DFT results

| Formula | Space group | Case | Method | Result |
|---|---|---|---|---|
| rhombohedral LaNiPd2Ga4 intermetallic | R-3m | - | DFT (r2SCAN) | spectral width of the indefinite-permittivity range 0.00 eV; ⟨ε2^inter⟩ (800–2500 nm) 32 |
| orthorhombic titanium iridium silicide (Ti2IrSi2) | Immm | - | vdW-DF2 | mean atomic volume 16 Å³/atom |
| orthorhombic BaSrMgAg intermetallic | Amm2 | - | DFT (r2SCAN) | electric field gradient Vzz at Ba -1.16 ×10²¹ V/m²; ηQ(Ba) 0.25; size of the Ba NMR quadrupolar coupling CQ 6.61 MHz; maximum barium nuclear quadrupole resonance (NQR) frequency 3.34 MHz; electric field gradient Vzz at Sr 2.46 ×10²¹ V/m²; ηQ(Sr) 0.64 |
| tetragonal Ru2RhPt intermetallic | P4mm | - | DFT (r2SCAN) | electric field gradient Vzz at Rh 0.69 ×10²¹ V/m²; ηQ(Rh) 0.00 |
| trigonal scandium aluminum germanide (ScAl2Ge2) | P-3m1 | - | DFT (r2SCAN) | Sc 3d partial density of states at the Fermi level per eV per Sc atom 0.99; Al 3p partial density of states at the Fermi level per eV per Al atom 0.13; Ge 4s partial density of states at the Fermi level per eV per Ge atom 0.033; Ge 4p partial density of states at the Fermi level per eV per Ge atom 0.085 |
| rhombohedral Li2PbP2O7 | R32 | - | r2SCAN shifted to the HSE06 gap | static refractive index n(0) 1.64; high-frequency relative permittivity 2.69; RI at 589 nm 1.66; optical anisotropy Δn in the long-wavelength limit 0.001; birefringence Δn at 589 nm 0.002; Abbe number 44 |
| orthorhombic Sc2Zn3Ga3 intermetallic | Pmmm | - | DFT (r2SCAN) | ⟨ε2^inter⟩ (800–2500 nm) 26 |
| orthorhombic barium nickel germanide (BaNiGe) | Pnma | Ar_i center | DFT (r2SCAN) | binding energy of an extra argon atom to the host lattice -2.64 eV; ΔV_rel(Ar_i) 31.4 Å3; change in the cell's net magnetic moment due to a single argon interstitial 0.89 Bohr magnetons |